Task: estimate the DFT (r2SCAN) result for chalcopyrite CdSnP2 in I-42d.
Answer: per-axis u_rms of P at T = 0 K 5.0 pm, per-axis u_rms of P at room temperature 9.7 pm, per-axis u_rms of Cd at T = 0 K 4.5 pm, per-axis u_rms of Cd at room temperature 11.8 pm, per-axis u_rms of Sn at T = 0 K 3.8 pm and per-axis u_rms of Sn at room temperature 9.4 pm

Q: What does DFT (r2SCAN) give for InAlO3 in P6_3/mmc?
A: The per-axis u_rms of O at T = 0 K is 5.0 pm, the per-axis u_rms of O at room temperature is 6.6 pm, the per-axis u_rms of Al at T = 0 K is 4.2 pm, the per-axis u_rms of Al at room temperature is 5.7 pm, the per-axis u_rms of In at T = 0 K is 3.2 pm and the per-axis u_rms of In at room temperature is 6.2 pm.

Q: What does DFT (r2SCAN) give for GeSiO4 in I-4?
A: The per-axis u_rms of O at T = 0 K is 6.1 pm, the per-axis u_rms of O at room temperature is 11.1 pm, the per-axis u_rms of Si at T = 0 K is 4.3 pm, the per-axis u_rms of Si at room temperature is 8.6 pm, the per-axis u_rms of Ge at T = 0 K is 3.8 pm and the per-axis u_rms of Ge at room temperature is 8.6 pm.